Computed values

When Ta3Hg (Pm-3n) is calculated with SevenNet-l3i5 (machine-learned potential), the cell volume (8 atoms) is 149.6 Å³. When InGaAl2BSb5 (Cm) is calculated with GGA-PBEsol, the cell volume (20 atoms) is 550.2 Å³.